SmMn$_2$Ge$_2$ [I4/mmm, no. 139] was studied in r2SCAN, where its energy above hull (E$_{hull}$) equals 0.0 meV per atom, its density of states at the Fermi level equals 0.47 per eV per atom, its unenhanced Sommerfeld coefficient γ equals 5.50 mJ/(mol K²), its mass per unit volume equals 7.25 g/cm^3 and its total magnetic moment without the 4f contribution equals 0.00 μB per formula unit. Within r2SCAN, CeTb$_2$YN$_4$ [P2/m, no. 10] is found to have an energy above hull (E$_{hull}$) of 10 meV per atom, a density of states at the Fermi level of 0.45 per eV per atom, an unenhanced Sommerfeld coefficient γ of 8.56 mJ/(mol K²), a mass per unit volume of 8.23 g/cm^3 and a net magnetic moment excluding Tb 4f moments of 0.53 μB per formula unit. Within r2SCAN, YCmO$_4$ [R$\bar{3}$m, no. 166] is found to have an energy above hull (E$_{hull}$) of 67 meV per atom, a cohesion energy of 6.27 eV atom⁻¹, a density of states at the Fermi level of 0.67 per eV per atom, an unenhanced Sommerfeld coefficient γ of 1.89 ×10⁻⁴ k_B/K per atom, a mass per unit volume of 8.60 g/cm^3 and a total magnetic moment of 5 μB per formula unit. AmWO4 [C2/c] was studied in r2SCAN+U, where its energy above hull (E$_{hull}$) equals 20 meV per atom, its density of states at the Fermi level equals 0.12 per eV per atom, its unenhanced Sommerfeld coefficient γ equals 1.68 mJ/(mol K²) and its mass per unit volume equals 10.43 g/cm^3. Within r2SCAN, Zr$_4$PtCu [Cmmm, no. 65] is found to have an energy above hull (E$_{hull}$) of 31 meV per atom, a cohesion energy of 5.84 eV atom⁻¹, a density of states at the Fermi level of 0.77 per eV per atom, an unenhanced Sommerfeld coefficient γ of 10.86 mJ/(mol K²), a mass per unit volume of 8.74 g/cm^3 and a formation energy per atom including spin-orbit coupling of -0.444 eV atom⁻¹. Ca5Au2Ge [I4/mcm] was studied in r2SCAN, where its energy above hull (E$_{hull}$) equals 41 meV per atom, its cohesion energy equals 3.34 eV atom⁻¹, its density of states at the Fermi level equals 0.37 per eV per atom, its unenhanced Sommerfeld coefficient γ equals 6.96 mJ/(mol K²), its mass per unit volume equals 4.99 g/cm^3 and its formation energy per atom including spin-orbit coupling equals -0.707 eV atom⁻¹. Ce$_3$Rh$_2$Ge$_2$ [Pbcm, no. 57] was studied in r2SCAN, where its energy above hull (E$_{hull}$) equals 0.0 meV per atom, its cohesion energy equals 5.29 eV atom⁻¹, its density of states at the Fermi level equals 1.06 per eV per atom, its unenhanced Sommerfeld coefficient γ equals 17.50 mJ/(mol K²) and its mass per unit volume equals 8.35 g/cm^3. Pt$_4$Au [R$\bar{3}$m, no. 166] was studied in r2SCAN, where its energy above hull (E$_{hull}$) equals 25 meV per atom, its cohesion energy equals 5.20 eV atom⁻¹, its density of states at the Fermi level equals 1.47 per eV per atom, its unenhanced Sommerfeld coefficient γ equals 17.30 mJ/(mol K²), its mass per unit volume equals 20.68 g/cm^3 and its formation energy per atom including spin-orbit coupling equals 0.019 eV atom⁻¹. YPtIn$_2$ [Cmcm, no. 63] was studied in r2SCAN, where its energy above hull (E$_{hull}$) equals 0.0 meV per atom, its cohesion energy equals 4.54 eV atom⁻¹, its density of states at the Fermi level equals 0.36 per eV per atom, its unenhanced Sommerfeld coefficient γ equals 3.44 mJ/(mol K²), its mass per unit volume equals 9.70 g/cm^3 and its formation energy per atom including spin-orbit coupling equals -0.881 eV atom⁻¹. Within r2SCAN, Pd$_3$AuSn$_6$ [R$\bar{3}$m, no. 166] is found to have an energy above hull (E$_{hull}$) of 3 meV per atom, a cohesion energy of 3.86 eV atom⁻¹, a density of states at the Fermi level of 0.34 per eV per atom, an unenhanced Sommerfeld coefficient γ of 7.9 mJ/(mol K²), a mass per unit volume of 9.19 g/cm^3 and a formation energy per atom including spin-orbit coupling of -0.328 eV atom⁻¹. Within r2SCAN, In$_5$Te [Cmmm, no. 65] is found to have an energy above hull (E$_{hull}$) of 135 meV per atom, a cohesion energy of 2.40 eV atom⁻¹, a density of states at the Fermi level of 0.42 per eV per atom, an unenhanced Sommerfeld coefficient γ of 6.00 mJ/(mol K²), a mass per unit volume of 6.82 g/cm^3 and a formation energy per atom including spin-orbit coupling of -0.022 eV atom⁻¹. Within r2SCAN, Ca4AgSn3 [P4/mmm] is found to have an energy above hull (E$_{hull}$) of 74 meV per atom, a cohesion energy of 3.24 eV atom⁻¹, a density of states at the Fermi level of 0.30 per eV per atom, an unenhanced Sommerfeld coefficient γ of 5.68 mJ/(mol K²), a mass per unit volume of 4.74 g/cm^3 and a formation energy per atom including spin-orbit coupling of -0.615 eV atom⁻¹. BaSrMgRh [R3m, no. 160] was studied in r2SCAN+rVV10, where its energy above hull (E$_{hull}$) equals 83 meV per atom, its cohesion energy equals 3.12 eV atom⁻¹, its density of states at the Fermi level equals 0.66 per eV per atom, its unenhanced Sommerfeld coefficient γ equals 6.20 mJ/(mol K²) and its mass per unit volume equals 4.03 g/cm^3. Within r2SCAN, Ba2CaPt4Ga3 [P-4m2] is found to have an energy above hull (E$_{hull}$) of 87 meV per atom, a cohesion energy of 4.61 eV atom⁻¹, a density of states at the Fermi level of 0.51 per eV per atom, an unenhanced Sommerfeld coefficient γ of 12.1 mJ/(mol K²), a mass per unit volume of 9.69 g/cm^3 and a formation energy per atom including spin-orbit coupling of -0.836 eV atom⁻¹. Y$_3$RuB$_7$ [Cmcm, no. 63] was studied in r2SCAN, where its energy above hull (E$_{hull}$) equals 0.0 meV per atom, its cohesion energy equals 6.33 eV atom⁻¹, its density of states at the Fermi level equals 0.22 per eV per atom, its unenhanced Sommerfeld coefficient γ equals 5.7 mJ/(mol K²) and its mass per unit volume equals 5.70 g/cm^3. Within r2SCAN, BaNiGa [P2$_1$3, no. 198] is found to have an energy above hull (E$_{hull}$) of 28 meV per atom, a cohesion energy of 3.52 eV atom⁻¹, a density of states at the Fermi level of 0.71 per eV per atom, an unenhanced Sommerfeld coefficient γ of 5.01 mJ/(mol K²) and a mass per unit volume of 5.98 g/cm^3. Within r2SCAN, CaY2InN [P4/mmm] is found to have an energy above hull (E$_{hull}$) of 13 meV per atom, a cohesion energy of 4.61 eV atom⁻¹, a density of states at the Fermi level of 0.08 per eV per atom, an unenhanced Sommerfeld coefficient γ of 0.95 mJ/(mol K²) and a mass per unit volume of 5.10 g/cm^3. Sr$_2$PdIn$_3$ [Cm, no. 8] was studied in r2SCAN, where its energy above hull (E$_{hull}$) equals 23 meV per atom, its cohesion energy equals 3.13 eV atom⁻¹, its density of states at the Fermi level equals 0.31 per eV per atom, its unenhanced Sommerfeld coefficient γ equals 4.38 mJ/(mol K²) and its mass per unit volume equals 6.26 g/cm^3. Within r2SCAN, VPd$_{12}$Al$_3$ [P4/mmm, no. 123] is found to have an energy above hull (E$_{hull}$) of 25 meV per atom, a cohesion energy of 4.58 eV atom⁻¹, a density of states at the Fermi level of 0.67 per eV per atom, an unenhanced Sommerfeld coefficient γ of 25.3 mJ/(mol K²) and a mass per unit volume of 10.09 g/cm^3. Nb$_3$Au$_2$ [I4/mmm, no. 139] was studied in r2SCAN, where its energy above hull (E$_{hull}$) equals 0.0 meV per atom, its cohesion energy equals 5.42 eV atom⁻¹, its density of states at the Fermi level equals 0.68 per eV per atom, its unenhanced Sommerfeld coefficient γ equals 8.05 mJ/(mol K²), its mass per unit volume equals 12.63 g/cm^3 and its formation energy per atom including spin-orbit coupling equals -0.212 eV atom⁻¹. Within r2SCAN, Y$_3$CrPd$_{12}$ [P4/mmm, no. 123] is found to have an energy above hull (E$_{hull}$) of 17 meV per atom, a cohesion energy of 4.75 eV atom⁻¹, a density of states at the Fermi level of 0.58 per eV per atom, an unenhanced Sommerfeld coefficient γ of 21.9 mJ/(mol K²) and a mass per unit volume of 9.98 g/cm^3. La$_4$CeTh$_3$N$_8$ [R$\bar{3}$m, no. 166] was studied in r2SCAN, where its energy above hull (E$_{hull}$) equals 0.0 meV per atom, its cohesion energy equals 6.42 eV atom⁻¹, its density of states at the Fermi level equals 0.40 per eV per atom, its unenhanced Sommerfeld coefficient γ equals 15.2 mJ/(mol K²), its mass per unit volume equals 8.75 g/cm^3 and its formation energy per atom including spin-orbit coupling equals -1.685 eV atom⁻¹. Yb$_2$RuB$_6$ [Pbam, no. 55] was studied in r2SCAN, where its energy above hull (E$_{hull}$) equals 0.0 meV per atom, its cohesion energy equals 5.92 eV atom⁻¹, its density of states at the Fermi level equals 0.77 per eV per atom, its unenhanced Sommerfeld coefficient γ equals 16.38 mJ/(mol K²), its mass per unit volume equals 9.14 g/cm^3 and its formation energy per atom including spin-orbit coupling equals -0.669 eV atom⁻¹. LiAcNp$_2$N$_4$ [Cmcm, no. 63] was studied in r2SCAN, where its energy above hull (E$_{hull}$) equals 0.0 meV per atom, its cohesion energy equals 5.56 eV atom⁻¹, its density of states at the Fermi level equals 0.10 per eV per atom, its unenhanced Sommerfeld coefficient γ equals 1.84 mJ/(mol K²), its mass per unit volume equals 10.64 g/cm^3 and its formation energy per atom including spin-orbit coupling equals -1.451 eV atom⁻¹. Within r2SCAN, Sr$_5$Ga$_2$Al$_3$Sn [P$\bar{6}$m2, no. 187] is found to have an energy above hull (E$_{hull}$) of 0.0 meV per atom, a cohesion energy of 3.13 eV atom⁻¹, a density of states at the Fermi level of 0.37 per eV per atom, an unenhanced Sommerfeld coefficient γ of 9.6 mJ/(mol K²), a mass per unit volume of 4.18 g/cm^3 and a formation energy per atom including spin-orbit coupling of -0.520 eV atom⁻¹. Within r2SCAN, Sr$_2$MgIn$_3$Al$_4$ [P$\bar{4}$m2, no. 115] is found to have an energy above hull (E$_{hull}$) of 53 meV per atom, a cohesion energy of 2.99 eV atom⁻¹, a density of states at the Fermi level of 0.21 per eV per atom, an unenhanced Sommerfeld coefficient γ of 5.0 mJ/(mol K²) and a mass per unit volume of 4.32 g/cm^3. Sc$_5$RhZn$_4$ [P4/mmm, no. 123] was studied in r2SCAN, where its energy above hull (E$_{hull}$) equals 7 meV per atom, its cohesion energy equals 3.68 eV atom⁻¹, its density of states at the Fermi level equals 0.70 per eV per atom, its unenhanced Sommerfeld coefficient γ equals 16.6 mJ/(mol K²) and its mass per unit volume equals 5.41 g/cm^3. Mg$_8$PtAg$_2$ [C2/m, no. 12] was studied in r2SCAN, where its energy above hull (E$_{hull}$) equals 39 meV per atom, its cohesion energy equals 2.56 eV atom⁻¹, its density of states at the Fermi level equals 0.33 per eV per atom, its unenhanced Sommerfeld coefficient γ equals 8.5 mJ/(mol K²), its mass per unit volume equals 4.67 g/cm^3 and its formation energy per atom including spin-orbit coupling equals -0.272 eV atom⁻¹. Within r2SCAN, CrIr3 [P63/mmc] is found to have an energy above hull (E$_{hull}$) of 41 meV per atom, a cohesion energy of 6.42 eV atom⁻¹, a density of states at the Fermi level of 0.66 per eV per atom, an unenhanced Sommerfeld coefficient γ of 6.20 mJ/(mol K²), a mass per unit volume of 19.08 g/cm^3 and a formation energy per atom including spin-orbit coupling of -0.209 eV atom⁻¹. Within r2SCAN, Ti6IrBi [#200] is found to have an energy above hull (E$_{hull}$) of 28 meV per atom, a cohesion energy of 5.06 eV atom⁻¹, a density of states at the Fermi level of 1.05 per eV per atom, an unenhanced Sommerfeld coefficient γ of 19.84 mJ/(mol K²), a mass per unit volume of 8.44 g/cm^3 and a formation energy per atom including spin-orbit coupling of -0.363 eV atom⁻¹. SrCo$_2$AsP [I4mm, no. 107] was studied in r2SCAN, where its energy above hull (E$_{hull}$) equals 63 meV per atom, its cohesion energy equals 4.23 eV atom⁻¹, its density of states at the Fermi level equals 0.50 per eV per atom, its unenhanced Sommerfeld coefficient γ equals 5.85 mJ/(mol K²) and its mass per unit volume equals 5.98 g/cm^3. Within r2SCAN+rVV10, RbGdCuS$_3$ [Cmcm, no. 63] is found to have an energy above hull (E$_{hull}$) of 61 meV per atom, a cohesion energy of 4.55 eV atom⁻¹, a density of states at the Fermi level of 0.48 per eV per atom, an unenhanced Sommerfeld coefficient γ of 6.84 mJ/(mol K²) and a mass per unit volume of 4.50 g/cm^3.